Calculated properties

## U2Co2Sn intermetallic (space group P4/mbm, No. 127), nonmagnetic calculation
r²SCAN results
density: 13.28 g/cm³
cohesive energy: 4.76 eV/atom
states at Fermi level: 2.17 per eV per atom

## Mg3ScBN4 (space group Cmcm, No. 63)
r²SCAN results
density: 3.11 g/cm³
energy above competing phases: 70 meV/atom
cohesive energy: 5.07 eV/atom

## ordered CsI0.75Cl0.25 (space group Pmmm, No. 47)
r²SCAN+rVV10 results
density: 4.49 g/cm³
energy above competing phases: 25 meV/atom
cohesive energy: 3.01 eV/atom

## Cs4Pb3P4S15 (space group P1)
r²SCAN results
density: 3.75 g/cm³
cohesive energy: 3.46 eV/atom

## Tl2HgSnTe4 (thallium mercury tin telluride) (space group I-42m, No. 121)
GGA-PBEsol results
density: 8.26 g/cm³
states at Fermi level: 0.04 per eV per atom

## Fe3OsSb8 (iron osmium antimonide) (space group P2/m, No. 10)
r²SCAN results
density: 8.77 g/cm³
energy above competing phases: 65 meV/atom
cohesive energy: 3.49 eV/atom
states at Fermi level: 0.31 per eV per atom

## Li2CuP (lithium copper phosphide) (space group P6_3/mmc, No. 194)
GGA-PBE results
density: 3.32 g/cm³
energy above competing phases: -61 meV/atom
cohesive energy: 3.14 eV/atom
states at Fermi level: 0.10 per eV per atom

## Si4O7S (space group P1)
r²SCAN+rVV10 results
density: 2.36 g/cm³
cohesive energy: 6.24 eV/atom

## KAcPo2 (space group P-3m1)
r²SCAN+rVV10 results
density: 6.46 g/cm³
energy above competing phases: 42 meV/atom
cohesive energy: 3.87 eV/atom

## Cr3O2F5 (space group C2/c, No. 15)
r²SCAN+U results
density: 4.40 g/cm³
energy above competing phases: 106 meV/atom

## Cs3FeBr5 (space group I4/mcm)
r²SCAN+rVV10 results
density: 4.18 g/cm³
energy above competing phases: 7 meV/atom
cohesive energy: 3.26 eV/atom

## Ba2HgSb2 (space group Cmc21)
r²SCAN results
density: 6.23 g/cm³
cohesive energy: 2.95 eV/atom

## CoVAsO6 (space group P42nm)
GGA-PBE results
density: 5.44 g/cm³
energy above competing phases: 70 meV/atom
cohesive energy: 5.06 eV/atom

## elpasolite Cs2KAlF6
r²SCAN results
density: 4.25 g/cm³
energy above competing phases: -40 meV/atom
cohesive energy: 4.57 eV/atom

## Rb2VOF4 (space group P4mm, No. 99)
r²SCAN results
density: 3.48 g/cm³
energy above competing phases: -23 meV/atom
cohesive energy: 4.66 eV/atom

## KMoSe2 (potassium molybdenum selenide) (space group Cmmm, No. 65), nonmagnetic calculation
r²SCAN results
density: 4.49 g/cm³
cohesive energy: 3.71 eV/atom
states at Fermi level: 0.085 per eV per atom

## barium uranate (BaUO4) (space group I4_1/a, No. 88)
r²SCAN results
density: 7.76 g/cm³
cohesive energy: 6.34 eV/atom
experiment: BaUO4 (orthorhombic, Pbcm): density 7.56 g/cm³ (298 K)

## CuThNS (space group P4/nmm, No. 129)
r²SCAN+rVV10 results
density: 8.52 g/cm³
energy above competing phases: 31 meV/atom
cohesive energy: 6.11 eV/atom

## Th2RuI2 (thorium ruthenium iodide) (space group P-3m1, No. 164)
rev-vdW-DF2 results
density: 8.27 g/cm³
energy above competing phases: -86 meV/atom
states at Fermi level: 0.20 per eV per atom

## NaLuO2 (sodium lutetium oxide) (space group R-3m, No. 166)
r²SCAN results
density: 7.31 g/cm³
cohesive energy: 5.83 eV/atom

## Cu3SnI6 (space group P312)
r²SCAN+rVV10 results
density: 5.66 g/cm³
energy above competing phases: 38 meV/atom
cohesive energy: 2.73 eV/atom

## AuThNTe (space group P4/nmm, No. 129)
r²SCAN+rVV10 results
density: 11.01 g/cm³
cohesive energy: 5.61 eV/atom

## Cs4PbMnTe4 (space group I222)
GGA-PBE results
density: 4.43 g/cm³
energy above competing phases: 1 meV/atom
cohesive energy: 2.74 eV/atom

## Tm2AgIn intermetallic (space group P4/mmm, No. 123)
r²SCAN results
density: 9.73 g/cm³
energy above competing phases: 5 meV/atom
states at Fermi level: 0.55 per eV per atom